Calculations on NaGd(NH$_2$)$_4$ (C2/c) with r2SCAN yield a 5d orbital population per Gd atom (occupied states) of 1.2, an occupied Gd 5d band centre relative to the VBM of -2.35 eV, a 4f orbital population per Gd atom (occupied states) of 7.1, an occupied Gd 4f band centre relative to the VBM of -2.74 eV, a 2p orbital population per N atom (occupied states) of 4.4 and an occupied N 2p band centre relative to the VBM of -2.76 eV.